r2SCAN+rVV10 run on L12 ZrIr3 (Pm-3m) finished: cell volume = 61.75 Å³, number of formula units Z = 1
r2SCAN+rVV10 run on hexagonal Sc3Si (P63/mmc) finished: cell volume (8 atoms) = 157.8 Å³
HSE06 run on tetragonal BaCeMn2O6 (P4/mmm) (remark: doubtful: the cell isn't fully relaxed) finished: cell volume (Z = 1) = 117.5 Å³
r²SCAN run on cubic LaPt3S4 (Pm-3n) finished: cell volume (Z = 2) = 305.1 Å³
optB86b-vdW run on cubic AgLa2Si (Fm-3m) finished: cell volume = 416.1 Å³, number of atoms in the cell = 16
HSE06+D3 run on BeZnAt4 (C2) finished: cell volume (Z = 2) = 497.8 Å³
r²SCAN run on CsAlSe2 (C2/c) finished: cell volume = 556.6 Å³, number of formula units Z = 4, volume per atom = 34.79 Å³
OFR2 run on tetragonal Ge2Mo finished: cell volume (6 atoms) = 89.64 Å³